- monoclinic Ga2UBr6 (P21/c, #14): r²SCAN+U volume of the unit cell 628.7 Å³, number of atoms in the cell 18, volume per atom 34.93 Å³
- tetragonal YAu2Ga2 (I4/mmm, #139): PBEsol volume of the unit cell (Z = 2) 193.3 Å³, volume per atom 19.33 Å³